Simulation summary

1. SrCa2P2 [P-3m1], phosphorus interstitial (P_i), in the growth regime where the defect forms most readily: r2SCAN+rVV10 with HSE06 band edges (remark: further charges may be stable) E_f(q = +3, E_F = E_VBM) 0.78 eV, E_f(q = +2, E_F = E_VBM) 0.82 eV, E_f(q = +1, E_F = E_VBM) 1.15 eV, E_f(q = 0, E_F = E_VBM) 2.30 eV, E_f(q = -1, E_F = E_VBM) 3.45 eV, E_f(q = -2, E_F = E_VBM) 5.35 eV
2. Sr2SnBiN [P4/mmm]: r2SCAN+rVV10 average Sr Bader charge 1.40 e, average Sn Bader charge 0.24 e, average Bi Bader charge -1.38 e, average N Bader charge -1.65 e
3. ZnGeN2 [P21/c]: r2SCAN effective longitudinal optical phonon frequency 77 meV
4. bilayer of CrTe2: r2SCAN+rVV10 (remark: this method failed a lab check: work of separation) work of separation W_sep 0.509 J/m²